With r²SCAN, we obtain for monoclinic ordered Cs2Cd0.5Zn0.5Sn (C2/m) a valence-band separation Ev1 − Ev2 of 0.45 eV.
With r²SCAN, we obtain for tetragonal ordered BeTe0.5S0.5 (I-42d) an electron effective mass mn* (density of states) of 0.55 m_e, a Nc at 300 K of 1e+19 cm⁻³, a ΔE to next CB of 0.00 eV, a mh of 0.83 m_e, a valence band DOS mass of 0.85 m_e and an effective density of states in the valence band at 300 K of 2e+19 cm⁻³.
Calculations on CaRhBi2 (Cmcm) with r²SCAN+rVV10 yield an average Ca Bader charge of 1.38 e, an average Rh Bader charge of -0.82 e and an average Bi Bader charge of -0.28 e.
With r²SCAN, we obtain for BaIn2O4 (Pnma) (at 300 K) a median group velocity of heat-carrying phonons along the direction of lowest thermal conductivity of 2.1 km s⁻¹ and a median phonon scattering time for heat-carrying modes in the direction of poorest heat conduction of 17 ps.
Calculations on tetragonal neodymium gold silicide (NdAu2Si2) (I4/mmm) with r²SCAN yield a C11 of 194 GPa, a C12 of 60.6 GPa, a C13 of 101 GPa, a C33 of 201 GPa, a C44 of 73.0 GPa and a C66 of 36.7 GPa.
With HSE06, we obtain for a (112) slab of CuAu-ordered Ga0.5Al0.5N (outermost layer GaAlN2, subsurface GaAlN2, from the bulk band edges) a valence band maximum below the vacuum level of 6.7 eV.
Calculations on CoPt5Zn4 (P4/mmm) (+1% biaxial strain in the (001) plane, other dimensions held) with PBEsol+DMFT yield a calculated electronic band gap of 0.0 eV.
Calculations on CaZrZn17 (R3m) with r²SCAN yield a G of 61.2 GPa, an E of 151 GPa, a Poisson's ratio ν of 0.24, a D_calc of 7.15 g/cm^3, a bulk modulus −V(∂P/∂V) of 95.3 GPa and a universal elastic anisotropy index of 0.03.
With PET-MAD-S 1.6 (machine-learned potential), we obtain for HgP2 (I4122) (remark: without LO-TO splitting) an ω_max(Γ) of 439 cm^-1.
Calculations on monoclinic magnesium gallium iodide (MgGa2I8) (C2/m) with r²SCAN+rVV10 yield a Ga–I nearest-neighbor distance of 2.51 angstrom and a Mg–I nearest-neighbor distance of 2.90 angstrom.
Calculations on trigonal diiron silicide (P-3m1) (under biaxial strain of +1% in the (0001) plane) with HSE06 yield a net magnetization of 1.5 Bohr magnetons per atom.
Calculations on the bismuth oxyselenide (103)/VFeSb(110) heterojunction with r²SCAN+rVV10 with HSE06 band edges yield an Ev(Bi2O2Se) - Ev(VFeSb) of -0.185 eV and an Ec(Bi2O2Se) - Ec(VFeSb) of -0.681 eV.
With HSE06, we obtain for trigonal barium strontium sulfide (Ba2SrS3) (P-3m1) an atomic volume of 31 Å3/atom.
Calculations on holes in orthorhombic As1 Lu1 Se1 (Pnma) with r²SCAN+SOC (remark: The undoped crystal's own electrons and holes change the coefficient by 10 μV/K or more up to 10¹⁹ per cm³ at 300 K, up to 10²⁰ at 600 K and up to 10²⁰ at 900 K, and the second set's often at heavier doping and lower temperature too. Those values, of which some even have their sign reversed, hang on the gap, and on giving electrons and holes the same relaxation time. r2SCAN usually makes a gap too narrow) yield a thermopower at 300 K for a doping level of 1e+18 cm⁻³ of -19 uV/K, a thermopower at 300 K for a doping level of 1e+19 cm⁻³ of 94 uV/K, a thermopower at 300 K for a doping level of 1e+20 cm⁻³ of 63 uV/K and a thermopower at 300 K for a doping level of 1e+21 cm⁻³ of 42 uV/K.
Calculations on amorphous SiC:H (34 at.% Si, 34 at.% C and 32 at.% H, mass density 2.197 g cm⁻³) with r²SCAN+rVV10 (remark: a learned potential made the glass) yield an E of 147.844 GPa, an average bond length of 1.903 angstrom, an E_form of 0.027 eV/atom and a hydrostatic pressure P of -2.723 GPa.
With r²SCAN+rVV10, we obtain for orthorhombic strontium gallium antimonide (Sr3GaSb3) (Cmce) a zz component of the Ga electric-field-gradient tensor in its principal axis system of -2.02 ×10²¹ V/m², an asymmetry parameter of the electric field gradient at Ga of 0.65, an abs(CQ) for Ga of 8.34 MHz and a highest Ga NQR frequency of 4.46 MHz.
Calculations on interstitial H in Ag2VO2(AsO4) (P-1) with r²SCAN with HSE06 band edges yield an unpaired-electron count n_unp at a net charge of +1 of 0.00 and an unpaired-electron count n_unp at a net charge of 0 of 1.
With HSE06, we obtain for monoclinic potassium barium yttrium sulfide (K4BaY6S12) (C2/m) a calculated electronic band gap of 3.2 eV.
With r²SCAN, we obtain for tetragonal zirconium tantalum nitride (ZrTaN2) (P4/mmm) a D_calc of 11.05 g/cm^3, an energy above the lowest-energy combination of other phases of 220 meV atom⁻¹, an E_coh of 7.24 eV/atom and a DOS at EF of 0.39 per eV per atom.
Calculations on orthorhombic B2 Mg1 Ni2 O6 (Pnnm) with r²SCAN+U yield a net magnetization of 0.0 Bohr magnetons per atom.
Calculations on monoclinic As1 Ge1 P1 (P21) with HSE06+SOC yield an undoped Seebeck coefficient along the best-conducting direction at 900 K of -47 uV/K, a Seebeck coefficient S of the undoped material at 900 K along the axis of second-highest conductivity of -302 uV/K and a 900 K undoped thermopower along the axis of third-highest σ of -406 uV/K.
With r²SCAN, we obtain for BaGa2O4 (Cc) (at 300 K) a κL along a in a single 100 nm grain of 1.9 W m⁻¹ K⁻¹, a κL ∥ b (within one 100 nm grain) of 1.3 W m⁻¹ K⁻¹ and a κL ∥ c (within one 100 nm grain) of 2.1 W m⁻¹ K⁻¹.
With vdW-DF3-opt1, we obtain for HfSeH2 (R3m) (-2.25% biaxial strain in the (0001) plane, other dimensions held) an E_strained − E_unstrained of 12.77 meV atom⁻¹ and a ⟨σ∥⟩ (tension positive) of -7.788 GPa.
Calculations on orthorhombic Bi1 Pb2 Se3 Te1 Tl1 (Pmmm) with r²SCAN+rVV10 yield a D_calc of 8.31 g/cm^3, an E_coh of 3.15 eV/atom and a DOS at EF of 0.198 per eV per atom.